Crystal  Space group  Theory  Magnetic moment [μB/formula unit]
orthorhombic TiIr$_2$Si  No. 63  r²SCAN  0.00
cubic Nb$_4$ZnSe$_8$  No. 216  r²SCAN+rVV10  0.00
HfReMn  Amm2  r²SCAN  0.00
Hf5Pt3C  P63/mcm  r²SCAN  0.00